Simulation summary

compound  space group  theory  result
MgCr2F12  P-1  r²SCAN+rVV10  unit cell volume 176.4 Å³; number of atoms in the cell 15
KTlTe2  #140  LDA  unit cell volume 516.3 Å³; number of atoms in the cell 16; volume per atom 32.27 Å³